Calculated properties

When NpCuNO (P4/nmm) is calculated with rMS-RPBEl (remark: doubtful: it includes the strain energy of another functional's geometry), the formation energy is -0.77 eV/atom.
We ran r2SCAN meta-GGA on TiMn₄Pd₁₅ (P4/mmm) and found that its formation energy is -0.42 eV/atom.
When Ba₂WPN₅ (Pm) is calculated with r2SCAN meta-GGA, the formation energy is -0.98 eV/atom.
When Sr6SeSTe4 (C2/m) is calculated with DFT (PBEsol), the formation energy is -1.85 eV/atom.